Simulation summary

Formula & Symmetry & Theory & Remark & Total magnetic moment [μB per formula unit] \\
\hline
Ga4GeSb2Se & I-4, no. 82 & DFT (r2SCAN) & - & 0.00 \\
delafossite AlCuO2 & R-3m, no. 166 & DFT (r2SCAN) & - & 0.00 \\
Zn3Mg9N8 & P4/mmm, no. 123 & DFT (r2SCAN) & - & 0.00 \\
MoWSi2P6 & P-3m1, no. 164 & rev-vdW-DF2 & - & 0.00 \\
CoCdO2 & P-4m2, no. 115 & DFT (PBE) & not the ground state & 3.06 \\
Li4MnCo3O8 & P2/m & optB86b-vdW+U & doubtful: the run may have ended in a false, metastable or unconverged electronic or spin state; another spin order may be lower & 13.99 \\
GaMnSi & P4/mmm, no. 123 & DFT (r2SCAN) & - & 2.11 \\
Mn3MgSeSTe2 & Pm, no. 6 & HSEsol & not the ground state & 15.00 \\
Mn3Ga & Pm-3m & DFT (PBEsol) & other calculations of this phase find no net moment & 4.26 \\
Sn2Pd6B & Fm-3m, no. 225 & DFT (r2SCAN) & - & 0.00 \\
VNb2C & P6_3/mmc, no. 194 & r2SCAN+SOC & another spin order may be lower & 2.04 \\
GaCrF6 & R-3, no. 148 & LDA+U & - & 3.00 \\
Na2H4O6 & C2/m, no. 12 & hybrid DFT (HSE06) & - & 0.00 \\
Co5Ti & Cmmm, no. 65 & DFT (PBEsol) & - & 5.29 \\
CsCl-type AlFe & - & MS0 & doubtful: the cells may be in different spin or electronic states, so their differences needn't come from the stated change; other calculations of this phase find no net moment & 0.58 \\
Tc2Br8F & P-1 & r2SCAN+rVV10 & - & 5.00 \\
Cs3Ta3O12B2 & P31m, no. 157 & r2SCAN+rVV10 & - & 0.00 \\
Zn3Cu2V & P4/mmm, no. 123 & DFT (r2SCAN) & - & 0.00 \\
Cu2Ca2P2H & P-6m2, no. 187 & DFT (r2SCAN) & - & 0.00 \\
FeMgO3 & R-3, no. 148 & DFT (PBEsol) & other calculations of this phase find no net moment & 2.0 \\
BaP2O5F2 & C2, no. 5 & DFT (LDA) & - & 0.00 \\
KYC2N4 & R-3m, no. 166 & DFT (r2SCAN) & - & 0.00 \\
VFePt2 & Pmmn & DFT (r2SCAN) & doubtful & 1.58 \\
W7AlLiSi13N28 & R3, no. 146 & DFT (r2SCAN) & - & 0.00 \\